First-principles data

Ge<sub>3</sub>S<sub>3</sub>SnTe (space group #6) by r2SCAN+rVV10 → unit cell volume 192.2 Å³, number of formula units Z 1
LiK2AgO2 (space group I4/mmm) by PBEsol → volume of the unit cell (Z = 2) 231.1 Å³, volume per atom 19.26 Å³
AgAlCoCu (space group #47) by OFR2 → volume of the conventional unit cell (Z = 1) 51.18 Å³
Al<sub>3</sub>GaIn<sub>3</sub>N<sub>7</sub> (space group #160) by PBEsol → conventional cell volume (hexagonal axes) 532.7 Å³, number of atoms in the cell 42, volume per atom 12.68 Å³
BaCd2I2Br4 (space group I4/mmm) by r2SCAN+rVV10 → cell volume V (18 atoms) 600.1 Å³
PuNi2Si2 (space group I4/mmm) by MACE-MPA-0 (machine-learned potential) → volume of the unit cell 152.0 Å³, number of formula units Z 2
chalcopyrite CdGeP<sub>2</sub> (space group #122) by PBEsol+D3 → volume of the unit cell 346.7 Å³, number of atoms in the cell 16
KPd4Se2F4 (space group P-42m) by r2SCAN → volume of the conventional unit cell 205.4 Å³, number of atoms in the cell 11, volume per atom 18.67 Å³